Calculated properties

Calculations on P-3m1 BaMg2As2(10-11) on Pnma SnSe(100) with r2SCAN+rVV10 yield a work of separation of 0.57 J/m², a shortest distance across of 2.70 Å and an interface dipole of -0.72 eV. Calculations on PtPd2Co (#99) with r2SCAN yield a unscreened plasma energy of free electrons of 6.69 eV, a least unscreened plasma energy over polarisations of 5.41 eV, a lowest plasmon of 23.10 eV, a plasmonic quality −ε1/ε2 at 633 nm of 0.79, a sunlight absorbed by an opaque piece of 26 % and a daylight through a 10 nm film of 20 %. Calculations on 211 MAX phase AlV2C (-3% uniaxial strain parallel to [11-20]) with HSE06 (remark: without LO-TO splitting) yield a top optical phonon of 747 cm-1. With r2SCAN, we obtain for γ-Ni31Si12(10-11) (top layer Ni, then NiSi and, on the other side, top layer 2 Ni, then NiSi) a mean surface energy of 2.33 J/m² and a mean tensile surface stress averaged over directions of 2.3 N/m.